monoclinic HfO2 (P21/c), S on O's site next to Ti on Hf's site by PBE0 => (+4/+2) defect level above the top of the valence band 2.25 eV, (+2/0) defect level above the top of the valence band 2.40 eV, acceptor ionization energy (0/−1) 4.19 eV, (−1/−2) defect level above the top of the valence band 5.62 eV